Computed values

Ru2ZnSb (Fm-3m, no. 225) | r2SCAN (remark: metallic, and in good metals electrons carry most of the heat) | B/G 2.10 | longitudinal wave velocity 5.61 km s⁻¹ | transverse sound velocity 3.03 km s⁻¹ | mean sound speed 3.38 km s⁻¹ | ΘD 410 K | glass limit of κ_lat 1.1 W m-1 K-1
La2Cu3AuAl4 (P-4m2) | r2SCAN (remark: metallic, and in good metals electrons carry most of the heat) | B/G 2.27 | longitudinal wave velocity 4.66 km s⁻¹ | transverse sound velocity 2.45 km s⁻¹ | mean sound speed 2.74 km s⁻¹ | ΘD 305 K | glass limit of κ_lat 0.74 W m-1 K-1
Ti4Co5Ni (P4/mmm) | r2SCAN (remark: metallic, and in good metals electrons carry most of the heat) | B/G 1.77 | longitudinal wave velocity 6.41 km s⁻¹ | transverse sound velocity 3.64 km s⁻¹ | mean sound speed 4.04 km s⁻¹ | ΘD 514 K | glass limit of κ_lat 1.4 W m-1 K-1
YGaAl (C2/m) | r2SCAN (remark: metallic, and in good metals electrons carry most of the heat) | B/G 1.40 | longitudinal wave velocity 5.63 km s⁻¹ | transverse sound velocity 3.41 km s⁻¹ | mean sound speed 3.76 km s⁻¹ | ΘD 409 K | glass limit of κ_lat 0.92 W m-1 K-1